{"compound": "tetragonal Li2BeP4O12", "space_group": "P-42_1c, no. 114", "method": "HSE06", "volume of the unit cell (38 atoms) [Å³]": 445.7, "volume per atom [Å³]": 11.73}
{"compound": "monoclinic platinum dibismuthide (PtBi2)", "space_group": "C2/m, no. 12", "method": "r2SCAN+rVV10", "volume of the unit cell (Z = 4) [Å³]": 306.4}
{"compound": "tetragonal La5Mg4Al", "space_group": "P4/mmm, no. 123", "method": "r2SCAN", "volume of the unit cell (Z = 1) [Å³]": 307.9}
{"compound": "trigonal ZrMo3Se6Te2", "space_group": "P3m1, no. 156", "method": "rev-vdW-DF2", "volume of the unit cell [Å³]": 268.0, "number of atoms in the cell": 12}
{"compound": "tetragonal AlTi15O32", "space_group": "I-4m2, no. 119", "method": "r2SCAN+U", "volume of the unit cell (96 atoms) [Å³]": 1092}
{"compound": "tetragonal Ta8Ru3In", "space_group": "P4/mmm, no. 123", "method": "r2SCAN+SOC", "volume of the unit cell (12 atoms) [Å³]": 206.2}
{"compound": "rhombohedral strontium hexafluorosilicate (SrSiF6)", "space_group": "R-3, no. 148", "method": "PBEsol", "volume of the unit cell (hexagonal axes, Z = 3) [Å³]": 361.8}
{"compound": "La2Pd4InSn", "space_group": "P-3m1", "method": "r2SCAN", "volume of the unit cell [Å³]": 176.8, "number of formula units Z": 1}